Computed values

* LaTe2 (lanthanum ditelluride) (space group Pma2), hole transport: HSE06 + spin-orbit coupling thermoelectric power (TEP) at room temperature with doping of 1e+18 per cubic centimetre 132 μV K⁻¹, thermoelectric power (TEP) at room temperature with doping of 1e+19 per cubic centimetre 139 μV K⁻¹, thermoelectric power (TEP) at room temperature with doping of 1e+20 per cubic centimetre 104 μV K⁻¹, thermoelectric power (TEP) at room temperature with doping of 1e+21 per cubic centimetre 12 μV K⁻¹
* Pm-3m FeNi3(110)/Fm-3m magnesium oxide (100) junction: r²SCAN+rVV10 (remark: this method failed a lab check: work of separation) work of separation 1.02 J/m²
* strontium rhodium silicide SrRh2Si2 (space group I4/mmm): r²SCAN electronic density of states at the Fermi level N(EF) 0.26 per eV per atom
* Cu2InGa3 intermetallic (space group P-4m2): r²SCAN calculated energy band gap 0.00 eV
* Ca5Zn intermetallic (space group P4/mmm): r²SCAN lightness (L*) 89, CIE 1976 a* coordinate -4, CIELAB b* 17, colour coordinate C* (CIELAB) 18
* Sr2Pd2Sn (space group Fdd2): r²SCAN strontium electric field gradient (Vzz) -5.55 ×10²¹ V/m², Sr-site field-gradient asymmetry parameter 0.55, magnitude of e²qQ/h at the Sr site 41.0 MHz, highest nuclear quadrupole resonance frequency of strontium 6.66 MHz, palladium electric field gradient (Vzz) -11.7 ×10²¹ V/m², Pd-site field-gradient asymmetry parameter 0.74
* P63/mmc tantalum disulfide (0001)/R-3 La4Ti3O12(0001) junction: r²SCAN+rVV10 (remark: this method failed a lab check: work of separation) work of separation 0.567 J/m²
* Ag2MgGeO4 (space group I-4), n-type carriers: r²SCAN + spin-orbit coupling (remark: The undoped crystal's own electrons and holes change the coefficient by 10 μV/K or more up to 10¹⁸ per cm³ at 900 K, and the second set's often at heavier doping and lower temperature too. Those values hang on the gap, and on giving electrons and holes the same relaxation time. r2SCAN usually makes a gap too narrow. HSE06 gives these bands a gap of 1.93 eV) thermoelectric power (TEP) at 900 K with doping of 1e+18 per cubic centimetre -369 μV K⁻¹, thermoelectric power (TEP) at 900 K with doping of 1e+19 per cubic centimetre -289 μV K⁻¹, thermoelectric power (TEP) at 900 K with doping of 1e+20 per cubic centimetre -124 μV K⁻¹
* sodium scandium indium bromide Na2ScInBr6 (space group R3): GGA-PBEsol hole conductivity effective mass (directional harmonic mean) 1.980 mₑ, VRH shear modulus G 5.97 GPa, polycrystalline Young's modulus (Hill) 16.11 GPa, elastic constant C11 25.10 GPa, elastic constant C12 14.43 GPa
* Tl2(SH)Cl (space group P21/m): r²SCAN r2SCAN gap without SOC 2.12 eV
* Bi2Ge2Se5 (space group P-3m1), Se vacancy, site 2d at 1/3 2/3 0.41, in the growth that favours it most: r²SCAN+rVV10 with HSE06 band edges (remark: further charges may be stable; By its imaginary polar vibration the perfect crystal would distort at 0 K, and these numbers are for the undistorted form) defect formation energy at mid-gap 0.86 eV
* P63/mmc titanium aluminum carbide 312 (0001)/F-43m gallium arsenide (111)A junction, fit 2: r²SCAN+rVV10 d_min (film–substrate) 2.57 Å, potential step due to the interface dipole 1.03 eV
* K4Br3Cl (space group Cmmm): r²SCAN+rVV10 CBM effective mass 0.40 mₑ
* TaNiCu4 intermetallic (space group F-43m): r²SCAN density of states N(E) averaged over approximately EF ± 0.4 eV 0.472 states/eV per atom
* columbite manganese(II) niobate: r²SCAN+U energy above hull (E_hull) 0.0 meV/atom, volumetric mass density 5.26 g/cm3 [experiment: density = 5.316 g/cm³ (columbite, X-ray density)]
* BaSb2F8 (space group C2/m): r²SCAN+rVV10 barium electric field gradient (Vzz) 15.8 ×10²¹ V/m², Ba-site field-gradient asymmetry parameter 0.94, magnitude of e²qQ/h at the Ba site 89.9 MHz, highest nuclear quadrupole resonance frequency of barium 51.1 MHz, antimony electric field gradient (Vzz) -30.2 ×10²¹ V/m², Sb-site field-gradient asymmetry parameter 0.29
* HgCd2F6 (space group P42/mnm): r²SCAN average Bader volume per Hg atom 18.7 Å³, average Bader volume per Cd atom 14.7 Å³, average Bader volume per F atom 15.6 Å³
* TaMo5 intermetallic (space group Cmmm): r²SCAN ⟨q_Bader⟩(Ta) 0.62 e, ⟨q_Bader⟩(Mo) -0.12 e
* (Br5)(AsF6) (space group C2/c): r²SCAN+rVV10 average Bader volume per As atom 5.0 Å³, average Bader volume per Br atom 31.6 Å³, average Bader volume per F atom 15.4 Å³
* Ba2BN2F (space group Pnma), O on F's site, in the growth that favours it most: r²SCAN with HSE06 band edges (remark: further charges may be stable) defect formation energy at the valence band maximum (q = 0) 1.98 eV, defect formation energy at the valence band maximum (q = -1) 2.58 eV
* KHfTe2 (space group R3m): GGA-PBEsol elastic constant C13 26.89 GPa, elastic constant C33 65.30 GPa, elastic constant C44 23.85 GPa, Poisson's ratio (Hill) 0.266, longitudinal sound velocity vl (polycrystalline) 3.182 km s⁻¹, transverse acoustic velocity vT in polycrystalline form 1.797 km s⁻¹
* Nb2MoPd intermetallic (space group P4/mmm): r²SCAN niobium electric field gradient (Vzz) 2.97 ×10²¹ V/m², Nb-site field-gradient asymmetry parameter 0.00, magnitude of e²qQ/h at the Nb site 23.0 MHz, highest nuclear quadrupole resonance frequency of niobium 3.84 MHz, molybdenum electric field gradient (Vzz) 4.48 ×10²¹ V/m², Mo-site field-gradient asymmetry parameter 0.00
* Ta6CoRh5 intermetallic (space group Immm): r²SCAN E_form -0.41 eV per atom
* CdTi2Se4 (space group C2/m): PBEsol+DMFT at 600 K with a fixed double counting share of the density of states projected onto magnetic ions at the poorer gap edge in dynamical mean-field theory (0 if there is no gap or a wide band sets it) 0.00 %